Computed values

## rock-salt cadmium telluride
PBEsol results
volume of the unit cell: 218.1 Å³
number of formula units Z: 4